With PBE+rVV10L, we obtain for Cd2SeTe (P3m1) a unit cell volume of 129.2 Å³ and a number of formula units Z of 1.